DFT results

| Formula | Space group | Functional | Result |
|---|---|---|---|
| MgSiAsP | #9 | r2SCAN+rVV10 | cell volume (16 atoms) 350.6 Å³ |
| Pb2Sn4Se3Te3 | P2/m | SevenNet-0 (machine-learned potential) | cell volume 372.7 Å³; number of atoms in the cell 12 |
| InAl5As3P3 | P3m1 | HSE06 hybrid DFT | cell volume 269.5 Å³; number of atoms in the cell 12 |
| Cu5F8 | C2/m | r2SCAN+U | cell volume 310.7 Å³; number of atoms in the cell 26 |
| SnCdTeSe | #123 | CHGNet 0.3.0 (machine-learned potential) | cell volume (4 atoms) 116.1 Å³ |
| Bi2MgSnO6 | #146 | r2SCAN+rVV10 | cell volume (hexagonal axes) 393.9 Å³; number of formula units Z 3 |
| CaSc5V3 | #129 | r2SCAN meta-GGA | cell volume 806.8 Å³; number of formula units Z 4; volume per atom 22.41 Å³ |
| L11 PtCu | R-3m | BLYP | cell volume (hexagonal axes, 6 atoms) 88.82 Å³ |
| ZrFeZn | #74 | r2SCAN meta-GGA | cell volume (Z = 4) 189.8 Å³ |
| CsMnI3 | #194 | r2SCAN+U+rVV10 | cell volume (10 atoms) 396.6 Å³ |
| CdCu2Zn4 | I4/mmm | PET-OMAD-S (machine-learned potential) | cell volume (Z = 2) 199.5 Å³; volume per atom 14.25 Å³ |
| ScNaNb2O7 | #5 | DFT (PBEsol) | cell volume (Z = 2) 318.4 Å³ |
| WSeTe | #186 | PET-MAD-S 1.6+D3(BJ) (machine-learned potential) | cell volume (6 atoms) 136.9 Å³ |
| ZnCd3O4 | #215 | PET-OMat-S (machine-learned potential) | cell volume 126.1 Å³; number of formula units Z 1 |
| AgInW2O8 | #13 | HSE06 hybrid DFT | cell volume 306.5 Å³; number of formula units Z 2 |
| BaSiAs2O8 | #12 | r2SCAN meta-GGA | cell volume 322.1 Å³; number of formula units Z 2 |